Computed values

According to r²SCAN+rVV10, monoclinic Y6SbTe2Se3 in C2/m, no. 12 has an Y 4d PDOS at EF (states/eV/Y atom) of 0.65, a Sb 5s PDOS at EF (states/eV/Sb atom) of 0.005, a Sb 5p PDOS at EF (states/eV/Sb atom) of 0.10, a Te 5s PDOS at EF (states/eV/Te atom) of 0.005, a Te 5p PDOS at EF (states/eV/Te atom) of 0.077 and a Se 4p PDOS at EF (states/eV/Se atom) of 0.045.

At the MACE-MPA-0 (machine-learned potential) level, cubic Sc6Ga2N in Fm-3m, no. 225 shows a lowest ω_opt(Γ) (< 0 if imaginary) of 57.60 cm-1.

At the GFN1-xTB (tight binding) level, orthorhombic GeSi5C2 in Pmm2, no. 25 (+3.6% uniaxial strain along [100], other dimensions held) shows a lowest ω_opt(Γ) (< 0 if imaginary) of 105.6 cm-1.

According to r²SCAN+U, orthorhombic NiCo3O8 in Cmc2_1, no. 36 has an electron density-of-states effective mass of 6.7 m₀, an effective density of states at the conduction band edge at 300 K of 4.3e+20 per cm³, a gap to the next-higher conduction band in the same spin channel of 0.00 eV, a valence-band hole effective mass of 8.1 m₀, a density-of-states mass md* for holes of 10 m₀ and an effective valence band density of states (300 K) of 8.2e+20 per cm³.

At the r2SCAN level, monoclinic LaSnF7 in P2_1/c, no. 14 (at 300 K) shows a cubic anharmonic force as a percentage of the harmonic force at classical thermal displacements of 19, a four-phonon scattering as a percentage of all scattering of heat-carrying phonons of 16 and a percentage contribution of tunneling to thermal conductivity of 25.

According to r2SCAN, cubic HfBi in P2_13, no. 198 has a NN Hf–Bi separation of 2.99 Å.

According to PBEsol, trigonal SrMn2Bi2 in P-3m1, no. 164 (remark: not the ground state) has a speed of sound (shear waves, polycrystal) of 1.234 km s⁻¹ and a θD^el of 134.8 K.

According to r²SCAN+D3(BJ)-ATM, cubic Na6OTe2 in Fm-3m, no. 225 (remark: without LO-TO splitting) has a highest phonon wavenumber at q = 0 (without LO–TO splitting) of 443 cm-1.

At the r²SCAN+rVV10 level, tetragonal Cs2TcIBr5 in I4mm, no. 107 shows an energy separation to the next valence band of the same spin of 0.00 eV.

At the r²SCAN+U level, rhombohedral Fe5Cr(PO4)6 in R3, no. 146 shows a shear modulus μ of 61 GPa and a modulus of elasticity of 162 GPa.

According to HSE06, trigonal Cs3NaCu2Cl6 in P-3m1, no. 164 has a theoretical direct gap Eg^dir of 3.65 eV and a theoretical electronic band gap Eg with SOC included of 3.58 eV.

At the r2SCAN level, hexagonal KGe3TaO9 in P-6c2, no. 188 shows a formation energy of -2.2 eV per atom.

According to r²SCAN + spin-orbit coupling, wendwilsonite (Ca2Mg(AsO4)2·2H2O) has a bandgap (r2SCAN, SOC included) of 4.96 eV.

According to HSE06, tetragonal RuSn2 in I4/mcm, no. 140 (+2% biaxial strain in the (110) plane) (remark: without LO-TO splitting) has a highest phonon wavenumber at q = 0 (without LO–TO splitting) of 222 cm-1.

According to r²SCAN+rVV10, the 121Sb Mössbauer effect in monoclinic Rb2KSbBr6 in P2_1/c, no. 14 has an isomeric shift of Sb referred to InSb of -9.89 mm/s, an electric quadrupole interaction parameter eQV_zz for antimony of -0.60 mm/s, an EFG Vzz (Sb) of 1.38 ×10²¹ V/m² and a Sb-site field-gradient asymmetry parameter of 0.31.

At the SOGGA level, rhombohedral In2Ga3P4Sb in R3m, no. 160 (-0.8% biaxial strain in the (0001) plane) (remark: without LO-TO splitting) shows a highest phonon wavenumber at q = 0 (without LO–TO splitting) of 368 cm-1.

According to r²SCAN+U, orthorhombic barium iron molybdate in Immm, no. 71 has an energy separation to the next valence band of the same spin of 1.41 eV.

At the r2SCAN level, tetragonal LaCoPdGe2 in I-4m2, no. 119 shows an EFG Vzz (La) of -1.66 ×10²¹ V/m², a La-site field-gradient asymmetry parameter of 0.09, a modulus of the lanthanum nuclear quadrupole coupling e²Qq/h of 8.29 MHz, a max. NQR freq. (La) of 1.77 MHz, an EFG Vzz (Co) of -1.03 ×10²¹ V/m² and a Co-site field-gradient asymmetry parameter of 0.04.

According to PBEsol+D3(BJ), trigonal MgSnBr6 in P312, no. 149 has a K0 of 38 GPa.

According to PBEsol, tetragonal lanthanum arsenate in I4_1/a, no. 88 (at 1.5 GPa) (remark: without LO-TO splitting) has a highest phonon wavenumber at q = 0 (without LO–TO splitting) of 808 cm-1.

At the r2SCAN level, trigonal In2AlSb3 in P3m1, no. 156 (remark: without LO-TO splitting) shows a highest phonon wavenumber at q = 0 (without LO–TO splitting) of 311 cm-1.

At the HSE06 level, orthorhombic MgRuGa in Cmcm, no. 63 shows an electronic density of states near the Fermi level (within about 0.2 eV) of 0.259 states/eV per atom, an arithmetic mean of the Voigt and Reuss shear moduli of 60.26 GPa, a Young's modulus E in the Hill approximation of 142.1 GPa, a ν (Hill average) of 0.179, a longitudinal sound speed in the polycrystalline material of 4.731 km s⁻¹ and a speed of sound (shear waves, polycrystal) of 2.958 km s⁻¹.

According to r²SCAN+rVV10, Y5BiP4 in I4/m has a net magnetization of 0.0 Bohr magnetons per atom.

According to PBEsol, tetragonal V2MoPd in P4/nmm, no. 129 has an atomic volume of 14 A^3/atom.